First-principles data

According to optB86b-vdW, Pa2Cu (space group R-3m) has a total spin moment of 0.00 μB/formula unit.